Calculated properties

Y3Rh9Sn3As2 in P-62m by r2SCAN -> real dielectric function ε_1(633 nm) 0.60, imaginary part of the dielectric function at 633 nm 18
Mg2Pd6P in Immm by r2SCAN -> real dielectric function ε_1(633 nm) -6.2, imaginary part of the dielectric function at 633 nm 12
Mg3Hg in P63/mmc by r2SCAN -> real dielectric function ε_1(633 nm) -20, imaginary part of the dielectric function at 633 nm 43
CoRuGaGe in F-43m by r2SCAN -> real dielectric function ε_1(633 nm) 0.16, imaginary part of the dielectric function at 633 nm 19